Simulation summary

Rb3VF6 in P-1
functional: r²SCAN+U
splitting between the top valence band and the next same-spin band: 0.00 eV

Rb2ScNpTe4 in P2/m
functional: r²SCAN+rVV10
splitting between the top valence band and the next same-spin band: 0.21 eV